Simulation summary

r2SCAN gives Zr4CoZn (P4/mcc, no. 124) a net spin moment of 0.09 μB/atom.
PBEsol predicts that Zr4NbCN4 (R3m, no. 160) ((0001) biaxial strain, ε_∥ = +3.6%, ε_⊥ = 0) has a calculated energy band gap of 0.00 eV.